Calculated properties

Boltzmann equation in the hybrid HSE06 predicts that 2H-CuScO2 in P63/mmc (temperature: 300) has a HSE06-BTE ⟨κl⟩ at 300 K of 32.49 W/mK, a LTC in the most thermally resistive direction at 300 K from the phonon Boltzmann equation at the HSE06 level of 24.03 W/mK, a κL anisotropy (max/min) at 300 K from the HSE06 phonon BTE of 2.06, an average phonon linewidth-to-frequency ratio at 300 K from the Boltzmann transport equation with HSE06 of 1.14 % and a relative coherence contribution to the lattice thermal conductivity at 300 K (BTE, HSE06) of 0.68 %. Boltzmann equation in the hybrid HSE06 gives ZnGa2SnN4 in P-42m (temperature: 300, grain: 20) a HSE06-BTE ⟨κl⟩ at 300 K of 77.38 W/mK, a LTC in the most thermally resistive direction at 300 K from the phonon Boltzmann equation at the HSE06 level of 76.73 W/mK, a κL anisotropy (max/min) at 300 K from the HSE06 phonon BTE of 1.01, an average phonon linewidth-to-frequency ratio at 300 K from the Boltzmann transport equation with HSE06 of 0.28 %, a relative coherence contribution to the lattice thermal conductivity at 300 K (BTE, HSE06) of 0.22 % and a κl,avg (HSE06, T = 300 K, grain size 20 nm) of 11.1 W/mK. Boltzmann equation in the hybrid HSE06 gives Sr3Nb4O8Te in P21/m (temperature: 300) a HSE06-BTE ⟨κl⟩ at 300 K of 8.95 W/mK, a LTC in the most thermally resistive direction at 300 K from the phonon Boltzmann equation at the HSE06 level of 1.84 W/mK, a κL anisotropy (max/min) at 300 K from the HSE06 phonon BTE of 6.89, an average phonon linewidth-to-frequency ratio at 300 K from the Boltzmann transport equation with HSE06 of 0.86 % and a relative coherence contribution to the lattice thermal conductivity at 300 K (BTE, HSE06) of 3.27 %. Boltzmann equation in the hybrid HSE06 gives MoSiN4 in R3m (temperature: 300, grain: 20) a HSE06-BTE ⟨κl⟩ at 300 K of 135.36 W/mK, a LTC in the most thermally resistive direction at 300 K from the phonon Boltzmann equation at the HSE06 level of 110.37 W/mK, a κL anisotropy (max/min) at 300 K from the HSE06 phonon BTE of 1.34, an average phonon linewidth-to-frequency ratio at 300 K from the Boltzmann transport equation with HSE06 of 0.21 %, a relative coherence contribution to the lattice thermal conductivity at 300 K (BTE, HSE06) of 0.07 % and a κl,avg (HSE06, T = 300 K, grain size 20 nm) of 21.9 W/mK.